Sm2Cr2Fe15 (#166) by r2SCAN meta-GGA -> elastic stiffness C11 218 GPa, elastic stiffness C12 73.4 GPa, elastic stiffness C13 101 GPa, elastic stiffness C33 221 GPa, elastic stiffness C44 73.1 GPa, elastic stiffness C14 -1.4 GPa